formula	symmetry	system	method	remark	result	experiment
SrCaTeSe	R3m	Li on Sr's site	DD-RSH-CAM	further charges may be stable	(0/−) CTL above the VBM 0.37 eV; (0/−) CTL below the CBM 2.54 eV	-
monoclinic zirconium cobalt germanide (Zr2CoGe)	P2_1/m, no. 11	-	r2SCAN meta-GGA	-	formation enthalpy -0.59 eV/atom	-
La2OBr3	C2/m	-	r2SCAN + SOC	-	VB spin splitting 0.00 meV; k-linear spin-splitting coefficient of the valence band 0.00 eV Å; conduction-band spin splitting 0.00 meV; spin-splitting coefficient α for conduction electrons 0.00 eV Å	-
Cd4ZnSTe4	R3m	-	GGA-PBEsol	-	second-order elastic constant C33 78.11 GPa; second-order elastic constant C44 13.59 GPa; Voigt-Reuss-Hill Poisson ratio ν_VRH 0.343; vL (polycrystal) 3.418 km/s; polycrystalline transverse sound velocity 1.672 km/s; Debye temperature (elastic) 178.2 K	-
orthorhombic Ni-Cu-Al compound Ni5Cu2Al	Pbam, no. 55	-	r2SCAN meta-GGA	-	net magnetization 0.14 μB/atom	-
monoclinic lanthanum yttrium arsenide (La5YAs6)	C2/m, no. 12	-	r2SCAN+rVV10	-	elastic tensor component C11 131 GPa; elastic tensor component C12 37.9 GPa; elastic tensor component C13 50.3 GPa; elastic tensor component C22 131 GPa; elastic tensor component C23 50.6 GPa; elastic tensor component C33 118 GPa	-
orthorhombic H2SeO3	P2_12_12_1, no. 19	-	r2SCAN+rVV10	-	electron effective mass me* along the c direction 0.96 m_e; electron effective mass me* along the a direction 2.1 m_e; electron effective mass along the b axis 2.4 m_e	-
tetragonal YPO4	-	substitutional Mg impurity at the Y site	DD-RSH-CAM	further charges may be stable	(0/−) CTL above the VBM 2.08 eV; (0/−) CTL below the CBM 7.96 eV	-
orthorhombic Nb-In-Bi compound Nb3InBi	Cmce, no. 64	-	r2SCAN+rVV10	-	volume 21.9 Å^3/atom	-
CrO(PO4)	Cc	-	r2SCAN+U	-	slope of Eg versus pressure -25.0 meV/GPa; calculated hydrostatic deformation potential of the gap (dE_g/dlnV) 1.00 eV; calculated dE_g^dir/d ln V 0.98 eV; logarithmic volume derivative of the magnetic moment 0.04; bulk modulus B 39.9 GPa	-
orthorhombic bismuth oxide (Bi2O3)	P2_12_12, no. 18	-	r2SCAN meta-GGA	-	G 27 GPa; elastic modulus 66 GPa	Bi2O3 (β (tetragonal)): Young's modulus 90 GPa (490 nm film on fused quartz, (021) oriented, nanoindentation)
geigerite (Mn5(HAsO4)2(AsO4)2·10H2O)	-	-	r2SCAN+U	-	VBM offset between the two spin channels 0.04 eV; opposite-spin conduction band edge above the CBM 0.02 eV	-
trigonal Co-Pt compound CoPt	P-3m1, no. 164	-	r2SCAN meta-GGA	-	near-Fermi-level density of states (DOS, window half-width ≈ 0.2 eV) 0.714 states/eV per atom; average Fermi velocity 4.794 10⁵ m/s; spin polarization near the Fermi level -49.53 %; highest spin moment of any atom 2.074 Bohr magnetons	CoPt (CuAuI type, P4/mmm): ordered moment 1.6 μB (for Co, atomically ordered)
tetragonal Ta-Co-Ru compound TaCoRu2	P4/mmm, no. 123	-	r2SCAN meta-GGA	With all its spins parallel, the crystal lies 26 meV per spin above this order in r2SCAN, which is far less than in the model. So its spins don't follow the model, and none of these values can be relied on	average on-site plus induced spin moment μs per Co 1.32 Bohr magnetons	-
rhombohedral GeV(BO3)2	R-3, no. 148	-	r2SCAN+U	-	net magnetization 0.00 μB/atom	-
triclinic silver tin fluoride (AgSnF6)	P-1, no. 2	at 300 K	r2SCAN meta-GGA	-	frequency ω at which the normalized cumulative κL of 100 nm grains reaches 50% 49 cm-1; frequency ω at which the normalized cumulative κL of 100 nm grains reaches 90% 241 cm-1	-